First-principles data

formula, symmetry, system, method, result
NaAcCoO4, "P2_1/m, #11", -, r2SCAN+U, largest sphere-integrated spin magnetisation 2.95 Bohr magnetons
NbOBr2, "P-1, #2", "atomically thin sheet, layer count 2", TM, CBM depth below vacuum 4.82 eV
Ru2CuAl, "P4/mmm, #123", -, DFT (r2SCAN), crystal density 9.436 g/cm³; average nearest-neighbour interatomic distance 2.558 Å; a-axis lattice constant 4.154 Å; unit-cell parameter c 2.985 Å; average nearest-neighbor distance at the 12-coordinate Ru site 2.684 Å
PdBiSb, "P2_1/m, #11", -, r2SCAN+rVV10, hyperbolic bandwidth 0.00 eV; average imaginary part of the interband relative permittivity (800–2500 nm) 41